Ba2GdBiO6 in #12 | r2SCAN shifted to the HSE06 gap | onset of direct absorption at 1 per μm 3.83 eV | computed onset above band gap 0.23 eV | onset of direct absorption at 10 per μm 4.23 eV | direct absorption at 589 nm 0.00 per μm | efficiency of an ideal solar cell 0.5 μm thick by direct absorption 0.3 %
a-SiCNH (atomic ratio Si:C:N:H = 24:46:11:19, ρ = 2.777 g/cm³) | r2SCAN+rVV10 (remark: a learned potential made the glass) | Cahill-Pohl minimum thermal conductivity at 300 K 1.8 W/(m K) | Cahill-Pohl minimum thermal conductivity at high temperature 3.2 W/(m K) | longitudinal speed of sound 11.0 km/s | transverse speed of sound 6.24 km/s
ZnAgIn in P4/nmm | PBEsol (remark: without LO-TO splitting) | top optical phonon 180 cm-1
LaCe2GeN5 in #140 | r2SCAN | electron mass (in the ab plane) 10 m_e | electron mass (along c) 16 m_e
Y4C3 in #220 | r2SCAN (remark: signs depend on the cell's orientation) | electrons' part of the Pockels coefficient (r41) -2.06 pm/V
Ag2HgSiTeS3 in #8 | HSE06 | computed band gap 1.10 eV
C6H12O14P2Zn in #2, hole carriers | HSE06 with spin–orbit coupling (remark: The holes are so heavy that they may hop rather than move in bands, which the calculation assumes) | Seebeck coefficient at 300 K (doping 1e+18 per cm³) 721 μV/K | Seebeck coefficient at 300 K (doping 1e+19 per cm³) 523 μV/K | Seebeck coefficient at 300 K (doping 1e+20 per cm³) 325 μV/K | Seebeck coefficient at 300 K (doping 1e+21 per cm³) 139 μV/K
Be2Al2O5 in #8 | r2SCAN | volume 9.8 Å³/atom
ScTa5C5 in #12 | r2SCAN | interband ε2 (0.5 eV) 49 | interband ε2 (0.75 eV) 35 | interband ε2 (1 eV) 27 | interband ε2 (1.25 eV) 22 | interband ε2 (1.5 eV) 21 | interband ε2 (2 eV) 16
HfZr3C4 in #221 | r2SCAN | highest phonon energy 85 meV
V2Pd8Cu in #12 | r2SCAN | mean Bader charge (V) 1.23 e | mean Bader charge (Pd) -0.34 e | mean Bader charge (Cu) 0.26 e
Fe5Co3 in #139 | MACE-MPA-0 (machine-learned potential) | shear modulus (Hill average) 108.9 GPa | Young's modulus (Hill average) 279.6 GPa | elastic constant C11 380.6 GPa | elastic constant C12 99.43 GPa | elastic constant C13 165.7 GPa | elastic constant C33 312.8 GPa
Ba5Y8Ni4O21 in #87 | r2SCAN+U | nearest neighbours (Ni–O) 2.00 Å | nearest neighbours (Y–O) 2.27 Å | nearest neighbours (Ba–O) 2.69 Å
Ca3MnN4 in #31 | HSE06 | computed least direct gap 1.56 eV
Hf2Co6B in #225 | r2SCAN | shear modulus 100 GPa | Young's modulus 260 GPa
Y4Pd3Al in #25 | r2SCAN | mean Bader basin volume (Y) 17.0 Å³ | mean Bader basin volume (Pd) 29.7 Å³ | mean Bader basin volume (Al) 27.0 Å³
GdZnIn in P63/mmc | r2SCAN | density 8.15 g/cm³
Sr2PtAu3In4 in P-4m2 | r2SCAN | absorption of a small sphere in water (400 to 700 nm) 28 μm²/μm³ | absorption of a small sphere in water (700 to 1350 nm) 4.2 μm²/μm³
C12H19N5O2 in #2 | r2SCAN+rVV10 | energy of formation -0.15 eV/atom
LuCu2ScO2Se2 in P4mm | r2SCAN | computed band gap 1.49 eV
ZnBe4Te5 in #160, temperature: 300 | r2SCAN+rVV10 | lattice thermal conductivity in its best direction at 300 K by the Boltzmann equation in r2SCAN 33.23 W/(m K) | mean lattice thermal conductivity with one isotope of each element at 300 K by the Boltzmann equation in r2SCAN 34.16 W/(m K) | share of the heat-carrying phonons' scattering that is by four-phonon collisions at 300 K by the Boltzmann equation in r2SCAN 9.8 % | free path beyond which half of the heat is carried at 300 K by the Boltzmann equation in r2SCAN 114.3 nm | lattice thermal conductivity along a at 300 K by the Boltzmann equation in r2SCAN 33.23 W/(m K) | lattice thermal conductivity along b at 300 K by the Boltzmann equation in r2SCAN 33.23 W/(m K)
RbLiNpSe3 in #63 | r2SCAN+rVV10 | energy above hull 0.0 meV/atom | cohesive energy 4.18 eV/atom | density 5.61 g/cm³ | formation energy with spin-orbit coupling -1.583 eV/atom
Hf2ZrNi4Sb4 in #121 | r2SCAN with spin–orbit coupling (remark: The undoped crystal's own electrons and holes change the coefficient by 10 μV/K or more up to 10¹⁸ per cm³ at 600 K and up to 10¹⁹ at 900 K, and the second set's often at heavier doping and lower temperature too. Those values, of which some even have their sign reversed, hang on the gap, and on giving electrons and holes the same relaxation time. HSE06 gives these bands a gap of 0.87 eV) | undoped Seebeck coefficient (a, 600 K) 152 μV/K | undoped Seebeck coefficient (a, 900 K) -19 μV/K | undoped Seebeck coefficient (c, 600 K) -414 μV/K | undoped Seebeck coefficient (c, 900 K) -285 μV/K
Rb3Ag2PuCl9 in #12 | r2SCAN+U | plasma frequency 0.55 eV | rms Fermi velocity 0.98 ×10⁵ m/s | resistivity times mean free path 174 ×10⁻¹⁶ Ω m² | lowest plasma frequency 0.48 eV | highest plasma frequency 0.59 eV | resistivity times mean free path along best axis 153 ×10⁻¹⁶ Ω m²
HfVGe(100) surface in #129, 7.3 Å film | rev-vdW-DF2 | density of states within about 0.2 eV of the Fermi level 0.970 states/eV per atom
CaRu6As4 in #187 | r2SCAN | unscreened plasma energy of free electrons 3.01 eV | least unscreened plasma energy over polarisations 2.54 eV | lowest plasmon 9.55 eV | sunlight absorbed by an opaque piece 45 % | daylight through a 10 nm film 26 % | width of hyperbolic range 0.00 eV
CrAu5 in Cmmm | r2SCAN | volume 17.2 Å³/atom
SrZrTeO6 in #163 | r2SCAN | volume 14.8 Å³/atom
SrRuTeO6 in #149, -2.25% biaxial strain in the (0001) plane | HISS | computed band gap 2.94 eV
MgRh3Ga2 in P-3m1 | r2SCAN | shear modulus 94.8 GPa | Young's modulus 243 GPa | Poisson ratio 0.28 | density 9.52 g/cm³ | hydrostatic bulk modulus 186 GPa | universal anisotropy index 0.02
SrPtSn in #62 | HSE06 | computed band gap 0.00 eV
Ag3InGa2 in #59 | r2SCAN | nearest neighbours (Ag–Ga) 2.74 Å | nearest neighbours (Ag–In) 2.78 Å